tetragonal ordered Hf0.5Ti0.5O2 (I-4m2) by PET-OMAD-S+D3(BJ) (machine-learned potential) → unit cell volume (12 atoms) 148.8 Å³, volume per atom 12.40 Å³
tetragonal Pb3Ti2O7 (lead titanium oxide) (I4/mmm) by r2SCAN → unit cell volume (Z = 2) 319.2 Å³
cubic MgRuCoGe (magnesium ruthenium cobalt germanide) (F-43m) by SevenNet-l3i5 (machine-learned potential) → unit cell volume 213.7 Å³, number of atoms in the cell 16
K2ZrRuO6 (Fm-3m) by r2SCAN → unit cell volume (Z = 4) 511.0 Å³
orthorhombic YCuGa2 intermetallic (Cmmm) by r2SCAN → unit cell volume (Z = 4) 292.6 Å³
trigonal K2Ba3Ta2W2O15 (P-3m1) by r2SCAN → unit cell volume 342.5 Å³, number of atoms in the cell 24
monoclinic Bi5SbS4Te5 (Cm) by rVV10 → unit cell volume (Z = 2) 956.1 Å³, volume per atom 31.87 Å³
triclinic CsLiSn2 intermetallic (P1) by r2SCAN+rVV10 → unit cell volume 555.8 Å³, number of formula units Z 4
tetragonal RhCu5 intermetallic (P4/mmm) by HSEsol → unit cell volume 70.97 Å³, number of atoms in the cell 6
Sc2Ni6Ga (C2/m) by r2SCAN → unit cell volume (Z = 2) 238.0 Å³
ZrSnO4 (I-4m2) by r2SCAN → unit cell volume 169.5 Å³, number of atoms in the cell 12
TaZr2C2N (P3m1) by LDA → unit cell volume (6 atoms) 70.18 Å³, volume per atom 11.70 Å³
alpha-quartz GeO2 (P3121) by PET-OMAD-S (machine-learned potential) → unit cell volume (9 atoms) 122.4 Å³
In2Ga2AsP3 (R3m) by PBE+D3(BJ) → unit cell volume (hexagonal axes) 568.7 Å³, number of atoms in the cell 24
monoclinic C12H8CdN8 (C2/c) by r2SCAN+rVV10 → unit cell volume 1208 Å³, number of atoms in the cell 116
InGa2Al3P6 (P31m) by PET-MAD-S 1.6 (machine-learned potential) → unit cell volume 254.8 Å³, number of formula units Z 1
MnCd2Zn5O8 (P3m1) by PBEsol → unit cell volume 206.5 Å³, number of formula units Z 1
rhombohedral Sc2Cu3Ga intermetallic (R-3m) by PBEsol → unit cell volume (hexagonal axes, 18 atoms) 269.5 Å³, volume per atom 14.97 Å³
cubic BaZnO2 (barium zincate) (Fd-3m) by r2SCANh → unit cell volume 618.6 Å³, number of atoms in the cell 32
orthorhombic BaTa2Si4O14 (Cmm2) by r2SCAN → unit cell volume (Z = 4) 1231 Å³
monoclinic YAl2N3 (yttrium aluminum nitride) (Cm) by PBE → unit cell volume (24 atoms) 312.0 Å³
2H-tungsten diselenide (P6_3/mmc) by r2SCAN+rVV10 → unit cell volume 124.0 Å³, number of formula units Z 2
orthorhombic WMo intermetallic (Cmmm) by PBE → unit cell volume 63.77 Å³, number of formula units Z 2, volume per atom 15.94 Å³
KLi2F3 (Immm) by r2SCAN → unit cell volume (12 atoms) 136.5 Å³